Simulation summary

HSE06 predicts that Ba$_{18}$Dy$_{7}$Ga$_{5}$O$_{36}$ (space group Amm2, no. 38) (remark: 4f moments left out) has a magnetic moment of 0.00 μB per formula unit. PBEsol predicts that PuGa (space group R$\bar{3}$m, no. 166) (remark: not the ground state) has a magnetic moment of 4.11 μB per formula unit. rVV10 gives Ir3Ge7-type molybdenum antimonide a magnetic moment of 0.00 μB per formula unit. r²SCAN+U predicts that La$_{2}$MnFeO$_{6}$ (space group P$\bar{1}$, no. 2) has a magnetic moment of 4.0 μB per formula unit. r²SCAN+rVV10 gives Al1 Bi4 In3 (space group I-42m) a magnetic moment of 0.00 μB per formula unit. HSE06 gives orthorhombic LaInO3 (space group Pnma) a magnetic moment of 0.00 μB per formula unit. r²SCAN+rVV10 gives Ag$_{3}$InBr$_{8}$ (space group C2/m, no. 12) a magnetic moment of 0.00 μB per formula unit. r²SCAN+rVV10 gives SrAs (space group R$\bar{3}$m, no. 166) a magnetic moment of 0.03 μB per formula unit. PBEsol gives TiZnAu (space group I4mm) (remark: another spin order may be lower) a magnetic moment of 0.65 μB per formula unit. PBE gives NbSiP (space group P4/nmm) a magnetic moment of 0.00 μB per formula unit. HSE06 predicts that stannite-type Cu$_{2}$MnGeSe$_{4}$ (remark: other calculations of this phase find no net moment) has a magnetic moment of 5.00 μB per formula unit. r²SCAN+rVV10 gives Cs$_{3}$Tl$_{2}$NpCl$_{9}$ (space group P$\bar{3}$m1, no. 164) a magnetic moment of 0.00 μB per formula unit. r²SCAN+rVV10 predicts that Hf$_{2}$NbTe$_{2}$ (space group I4/mmm, no. 139) has a magnetic moment of 0.00 μB per formula unit. r²SCAN+rVV10 gives Pt$_{3}$CuAg$_{2}$ (space group P$\bar{3}$m1, no. 164) a magnetic moment of 0.00 μB per formula unit. r²SCAN+rVV10 predicts that KGdAuSe3 (space group Cmcm) has a magnetic moment of 6.52 μB per formula unit. r²SCAN+SOC predicts that MnCoPtNi (space group Pmmm, no. 47) (remark: another spin order may be lower) has a magnetic moment of 6.83 μB per formula unit.